Computed values

Crystal, Symmetry, Method, me* [m_e]
Ca3Mn2O7, I4/mmm, r2SCAN+U, 0.42
monoclinic InSb2S4Cl, C2/m, r2SCAN+rVV10, 0.45